Computed values

LiBeSb (F-43m)
functional: a calculation of masses (PBEsol's bands fitted to HSE06's, with spin-orbit coupling)
HSE06 Fermi surface complexity factor for electrons: 8.1
n-type DOS effective mass m_d* at the HSE06 level: 1.74 m_0
smallest principal electron effective mass (HSE06): 0.43 m_0
effective mass m* of electrons along the axis of largest mass from the HSE06 hybrid functional: 0.43 m_0
minimum same-k energy spacing from the lowest conduction band to the next near the conduction band minimum in HSE06: 0.23 eV
assured n-type complexity factor calculated with the HSE06 hybrid functional: 8.1